DFT results

crystal, symmetry, system, method, remark, result
intermetallic Sr2CaSn8, C2/m, -, r2SCAN, -, principal component of the electric field gradient at the strontium site -2.07 ×10²¹ V/m²; asymmetry parameter of the electric field gradient at Sr 0.20; magnitude of e²qQ/h at the Sr site 15.2 MHz; maximum strontium nuclear quadrupole resonance (NQR) frequency 2.53 MHz; principal component of the electric field gradient at the calcium site 1.25 ×10²¹ V/m²; asymmetry parameter of the electric field gradient at Ca 0.88
Cs3Ag2PuCl9, P-3m1, -, r2SCAN+U, -, average Bader volume of Cs 39.1 Å3; average Bader volume of Ag 18.3 Å3; average Bader volume of Pu 18.8 Å3; average Bader volume of Cl 31.9 Å3
ordered Ga0.5Al0.5, C2/m, -, r2SCAN, -, principal component of the electric field gradient at the gallium site -2.71 ×10²¹ V/m²; asymmetry parameter of the electric field gradient at Ga 0.17; magnitude of e²qQ/h at the Ga site 11.2 MHz; maximum gallium nuclear quadrupole resonance (NQR) frequency 5.62 MHz; principal component of the electric field gradient at the aluminum site 0.64 ×10²¹ V/m²; asymmetry parameter of the electric field gradient at Al 0.39
CaGa2Ge (calcium gallium germanide), Pnma, -, r2SCAN, -, density of electronic states at ε_F 0.22 per eV per atom
Hf0.8Ca0.2O1.8 in contact with GaN, -, -, dielectric-dependent PBE0, a learned potential made the glass, calculated gate dielectric bandgap 6.237 eV
Hf2NbIn, P4/mmm, -, PBEsol, -, "C33 139.9 GPa; C44 78.00 GPa; direction-averaged Drude plasma frequency 4.571 eV; basal-plane Drude plasma energy ħω_p 5.150 eV; bulk resistivity × MFP, directional mean 10.61 10⁻¹⁶ Ω m²; product of resistivity and electron mean free path in the ab plane 8.497 10⁻¹⁶ Ω m²"
intermetallic Sr2PdZn6, P-3m1, -, r2SCAN, -, "plasma frequency ω_p 4.64 eV; √⟨v_F²⟩ 6.16 ×10⁵ m/s; ρ_0 × λ 15.2 ×10⁻¹⁶ Ω m²; ħω_p,min 4.23 eV; largest principal value of ω_p 4.83 eV; product of bulk resistivity and mean free path (ρ_0λ) along the optimal axis 14.3 ×10⁻¹⁶ Ω m²"
MoSbAs, C2/m, -, PET-MAD-S 1.6 (machine-learned potential), -, V/N 20.0 Å³/atom
TlBiTe2, R-3m, -, r2SCAN+rVV10, without LO-TO splitting, maximum zone-center phonon frequency (no LO-TO splitting) 111 cm-1
Y2CoAs (yttrium cobalt arsenide), Amm2, -, r2SCAN, -, G 54.0 GPa; E-modulus 133 GPa; transverse contraction ratio 0.23; calculated density 5.98 g/cc; bulk modulus of elasticity 81.5 GPa; universal anisotropy index A^U 0.29
intermetallic Rh2CoSn, I4/mmm, -, r2SCAN, -, calculated density 10.83 g/cc; energy relative to the most stable decomposition products 15 meV per atom; cohesion energy 4.98 eV per atom; total DOS at the Fermi energy 0.35 per eV per atom
intermetallic Pd2Pt3Ag, P-3m1, -, r2SCAN, -, G 61.4 GPa; E-modulus 168 GPa; transverse contraction ratio 0.37; calculated density 16.3 g/cc; bulk modulus of elasticity 208 GPa; universal anisotropy index A^U 1.0
intermetallic Nb5Ni, Cmmm, under an applied pressure of 5 GPa, PET-MAD-S 1.6 (machine-learned potential), -, lowest ω_opt(Γ) (< 0 if imaginary) 111.4 cm-1
NaBaZrF7 (sodium barium zirconium fluoride), Pnma, 300 K, r2SCAN, -, upper cut-off frequency enclosing 50% of the integrated spectral thermal conductivity κ(ω) 52 cm-1; upper cut-off frequency enclosing 90% of the integrated spectral thermal conductivity κ(ω) 334 cm-1
Mg3IrH5 (magnesium iridium hydride), C2, -, r2SCAN, -, formation energy relative to the convex hull 16 meV per atom; cohesion energy 3.03 eV per atom; calculated density 4.57 g/cc; E_form (SOC) -0.368 eV per atom
Ba2CuNi3P8 (barium copper nickel phosphide), P-4m2, -, PBEsol+DMFT, -, largest lasting magnetic moment of any d shell in the paramagnetic regime 0.053 Bohr magnetons; largest instantaneous d-electron local moment 0.978 Bohr magnetons; quasi-particle mass in units of the bare band mass 1.132